Simulation summary

crystal & space group & theory & result \\
\hline
GdSnO & #129 & GGA-PBEsol & elastic stiffness c13 49.74 GPa; elastic stiffness c33 110.5 GPa; elastic stiffness c44 24.74 GPa; highest spin moment of any atom 6.830 μ_B; ν (Hill average) 0.313; polycrystalline longitudinal sound velocity 3.817 km s⁻¹ \\
Ga₃BP₄ & #160 & GGA-PBEsol & elastic stiffness c13 46.90 GPa; elastic stiffness c33 219.6 GPa; elastic stiffness c44 54.68 GPa; ν (Hill average) 0.241; hardness (Vickers, empirical estimate) 9.055 GPa; polycrystalline longitudinal sound velocity 6.641 km s⁻¹ \\